Simulation summary

| Formula | Space group | Functional | Result |
|---|---|---|---|
| Lu5Si3 | P63/mcm | DFT (r2SCAN) | unit cell volume 355.8 Å³; number of atoms in the cell 16; volume per atom 22.24 Å³ |
| Li2Ga | P6/mmm, No. 191 | DFT (r2SCAN) | unit cell volume 44.97 Å³; number of formula units Z 1 |
| TlYO3 | R-3, No. 148 | DFT (r2SCAN) | unit cell volume (hexagonal axes, Z = 6) 434.4 Å³; volume per atom 14.48 Å³ |
| CrFe2B3 | Amm2, No. 38 | MACE-MPA-0 (machine-learned potential) | unit cell volume 191.5 Å³; number of atoms in the cell 24 |
| LiAlO2 | P-4m2, No. 115 | DFT (r2SCAN) | unit-cell volume (Z = 1) 39.40 Å³; volume per atom 9.850 Å³ |
| MgGa2Se4 | P-42m, No. 111 | DFT (LDA) | unit cell volume (7 atoms) 168.4 Å³; volume per atom 24.06 Å³ |
| Mg3SeTe2 | P-3m1, No. 164 | AM05 | volume of the conventional unit cell (Z = 1) 146.6 Å³ |
| B2 CoAl | - | WC | unit-cell volume (Z = 1) 22.48 Å³ |